Calculated properties

| formula | symmetry | theory | result |
|---|---|---|---|
| tetragonal Zn$_3$Ag$_3$Sc$_4$ | No. 123 | r2SCAN | net moment 0.00 μB/formula unit |
| tetragonal CdBeGe$_2$As$_4$ | No. 82 | r2SCAN | M$_{tot}$ per f.u. 0.00 μ_B |
| monoclinic Y$_3$Se$_2$S$_2$ | No. 12 | r2SCAN | net moment per formula unit 0.00 μB |
| Ca4Cu3ThO12 | Im-3 | r2SCAN | net magnetic moment 0.00 μB per formula unit |
| CoFe3Ni4 | P4/mmm | AM05 | total spin moment per formula unit 11.81 μB |
| monoclinic PtCdMgO$_4$ | No. 9 | r2SCAN | net magnetic moment 0.00 μB/formula unit |
| monoclinic CoAgF$_5$ | No. 15 | r²SCAN+U+rVV10 | M$_{tot}$ per f.u. 0.00 μ_B |
| NiAs-type MgTe | - | HSE06 | magnetic moment 0.00 μB/formula unit |